Simulation summary

## orthorhombic In2GaSbAs2 (space group Imm2)
PET-OMat-S (machine-learned potential) results
unit-cell volume: 356.2 Å³
number of formula units Z: 2
volume per atom: 29.69 Å³

## ZnBe2Se3 (space group Cc)
r2SCAN+rVV10 results
unit cell volume (24 atoms): 450.2 Å³

## cubic Si4Ge3C (space group P-43m)
LDA results
unit cell volume (8 atoms): 141.9 Å³

## KCdSbBrCl5 (space group P1)
optB88-vdW results
remark: doubtful: it relaxed to a cell whose proportions differ from the given one's by over 8%
cell volume: 276.9 Å³
number of formula units Z: 1

## cubic Mn (space group Im-3m)
PBE results
cell volume (2 atoms): 22.02 Å³

## tetragonal PbBeS2 (space group I4/mcm)
PBE results
conventional cell volume (16 atoms): 313.5 Å³
volume per atom: 19.59 Å³

## K2LiFeF6 (space group P-3m1)
PBE results
unit cell volume (Z = 1): 149.7 Å³
volume per atom: 14.97 Å³

## rhombohedral HgAl4As4Se (space group R3m)
r²SCAN results
cell volume (hexagonal axes): 717.9 Å³
number of atoms in the cell: 30

## hexagonal AlBN2 (space group P-6m2)
PBE+D3(BJ) results
cell volume V (4 atoms): 44.57 Å³

## hexagonal Na3TmSi2O7 (space group P63)
r²SCAN results
cell volume V (Z = 6): 1034 Å³

## HfZr3Nb4N8 (space group P-6m2)
r²SCAN results
conventional cell volume (16 atoms): 180.0 Å³

## HfSn2 (space group P4/mmm)
r²SCAN results
volume of the unit cell: 71.94 Å³
number of atoms in the cell: 3

## tetragonal HfTiVN3 (space group I4mm)
PBEsol results
volume of the conventional unit cell (12 atoms): 118.7 Å³

## rhombohedral CoCrO3 (space group R-3)
HSE06 results
conventional cell volume (hexagonal axes): 269.4 Å³
number of formula units Z: 6

## monoclinic Zr2Ni2As3 (space group C2/m)
r²SCAN results
unit cell volume: 467.6 Å³
number of atoms in the cell: 28
volume per atom: 16.70 Å³

## AgCuBeSiTe4 (space group I-4)
r2SCAN+rVV10 results
unit cell volume: 418.2 Å³
number of formula units Z: 2

## α-Pt2Si
PET-MAD-S 1.6 (machine-learned potential) results
remark: doubtful
unit cell volume: 92.59 Å³
number of formula units Z: 2
volume per atom: 15.43 Å³

## cubic Zn6GeO8 (space group Fm-3m)
MACE-MPA-0 (machine-learned potential) results
unit cell volume: 645.3 Å³
number of formula units Z: 4

## orthorhombic Nb4Mn2Si5 (space group Ibam)
r²SCAN results
unit cell volume: 636.7 Å³
number of formula units Z: 4

## tetragonal Ag6InSn (space group P4/mmm)
PBEsol results
conventional cell volume (Z = 1): 141.9 Å³

## trigonal BaCa2F6 (space group P-3m1)
PET-MAD-S 1.6 (machine-learned potential) results
unit cell volume (Z = 1): 140.0 Å³
volume per atom: 15.55 Å³

## tetragonal Zr4RuRh (space group I422)
r²SCAN results
unit cell volume (Z = 2): 241.9 Å³

## cubic TiNb2Sn (space group F-43m)
PBEsol results
unit-cell volume (Z = 4): 283.9 Å³

## orthorhombic Sr2SnS3F2 (space group Pnma)
PBEsol results
conventional cell volume (32 atoms): 652.2 Å³